| Compound | Symmetry | Method | Result |
|---|---|---|---|
| Hf4SnGe | P4/mcc | r²SCAN | resistivity–mean free path product along the worst axis 35.3 ×10⁻¹⁶ Ω m² |
| ordered ZrSb₀.₅As₀.₅ | P6₃/mmc | r²SCAN | resistivity–mean free path product along the worst axis 46.5 ×10⁻¹⁶ Ω m² |
| CaAu10Bi | Pmmm | r²SCAN | resistivity–mean free path product along the worst axis 24.0 ×10⁻¹⁶ Ω m² |
| CuHf₄Mn | P4/mmm | r²SCAN | resistivity–mean free path product along the worst axis 36.3 ×10⁻¹⁶ Ω m²; transport spin polarization 0.0 % |
| Nb2V3As2 | C2/m | r²SCAN | resistivity–mean free path product along the worst axis 20.6 ×10⁻¹⁶ Ω m²; transport spin polarization -14 % |
| Ga₅MgNi₂ | Immm | r²SCAN | resistivity–mean free path product along the worst axis 13.9 ×10⁻¹⁶ Ω m² |
| Nb4GaC2S | P-6m2 | r²SCAN | resistivity–mean free path product along the worst axis 64.7 ×10⁻¹⁶ Ω m² |
| Al₄Ni₅V | P4/mmm | r²SCAN | resistivity–mean free path product along the worst axis 15.9 ×10⁻¹⁶ Ω m² |
| As₄Pd₃RhSr₂ | P-4m2 | r²SCAN | resistivity–mean free path product along the worst axis 83.2 ×10⁻¹⁶ Ω m² |
| YCuGa6 | P4/mmm | r²SCAN | resistivity–mean free path product along the worst axis 35.4 ×10⁻¹⁶ Ω m² |
| La2Ni4AuSn3 | P-4m2 | r²SCAN | resistivity–mean free path product along the worst axis 28.1 ×10⁻¹⁶ Ω m² |
| Hf₂Pd₄Si₄Zr | Immm | r²SCAN | resistivity–mean free path product along the worst axis 116 ×10⁻¹⁶ Ω m² |
| Al₂FePd | P4/mmm | r²SCAN | resistivity–mean free path product along the worst axis 49.3 ×10⁻¹⁶ Ω m² |
| Co₂Ge₃Mo | Pmc2₁ | r²SCAN | resistivity–mean free path product along the worst axis 329 ×10⁻¹⁶ Ω m² |
| Fr₃O₈Ru₂ | R-3m | r²SCAN | resistivity–mean free path product along the worst axis 149 ×10⁻¹⁶ Ω m²; transport spin polarization 100 % |
| B₂FeRh₃Ru₂Ti₂ | Pbam | r²SCAN | resistivity–mean free path product along the worst axis 63.7 ×10⁻¹⁶ Ω m²; transport spin polarization 14 % |
| InLa₆Y | P4/mmm | r²SCAN | resistivity–mean free path product along the worst axis 37.1 ×10⁻¹⁶ Ω m² |
| NiPdTaTe₃ | P2₁/m | r2SCAN+rVV10 | resistivity–mean free path product along the worst axis 262 ×10⁻¹⁶ Ω m² |
| In₂Pt₂RhSnY₃ | Amm2 | r²SCAN | resistivity–mean free path product along the worst axis 28.0 ×10⁻¹⁶ Ω m² |
| BaInIrZn₂ | P4/mmm | r²SCAN | resistivity–mean free path product along the worst axis 35.4 ×10⁻¹⁶ Ω m² |
| Ge₄Ni₃Sc₂ | Cmce | r²SCAN | resistivity–mean free path product along the worst axis 17.9 ×10⁻¹⁶ Ω m² |
| Ge₅Si₂Sr₄ | P2/m | r²SCAN | resistivity–mean free path product along the worst axis 32.3 ×10⁻¹⁶ Ω m² |
| Mg6IrIn2 | Immm | r²SCAN | resistivity–mean free path product along the worst axis 19.1 ×10⁻¹⁶ Ω m² |
| P₇Rh₁₂Sr₂ | P-3 | r²SCAN | resistivity–mean free path product along the worst axis 28.2 ×10⁻¹⁶ Ω m² |
| La3RuPt | Pnma | r²SCAN | resistivity–mean free path product along the worst axis 34.0 ×10⁻¹⁶ Ω m² |
| Au₄La₂Si₃Zn | P-4m2 | r²SCAN | resistivity–mean free path product along the worst axis 25.9 ×10⁻¹⁶ Ω m² |
| Ag₃Cd₄ | Immm | r²SCAN | resistivity–mean free path product along the worst axis 10.5 ×10⁻¹⁶ Ω m² |
| Np2Au3Al4Si2 | Cmmm | r²SCAN | resistivity–mean free path product along the worst axis 32.7 ×10⁻¹⁶ Ω m²; transport spin polarization -12 % |
| Te₂Y₃Zn | Immm | r2SCAN+rVV10 | resistivity–mean free path product along the worst axis 32.1 ×10⁻¹⁶ Ω m² |
| BaPt2Si2 | C2/c | r²SCAN | resistivity–mean free path product along the worst axis 41.1 ×10⁻¹⁶ Ω m² |
| GeMg₂Rh₅Si₂ | P4/mbm | r²SCAN | resistivity–mean free path product along the worst axis 48.8 ×10⁻¹⁶ Ω m² |
| V6MnRh | Amm2 | r²SCAN | resistivity–mean free path product along the worst axis 16.0 ×10⁻¹⁶ Ω m²; transport spin polarization -8 % |